formula; symmetry; method; result
Ca3ZnO4; Cmmm; r2SCAN shifted to the HSE06 gap; "refractive index n along [100] at λ = 589 nm 1.93; refractive index at 589 nm for light polarized along b 1.93; refractive index nc at 589 nm 1.94"
MoCuAl2; Cmmm; r2SCAN; "average volume of molybdenum atoms by Bader partitioning 22.5 Å^3; average volume of copper atoms by Bader partitioning 15.6 Å^3; average volume of aluminum atoms by Bader partitioning 9.5 Å^3"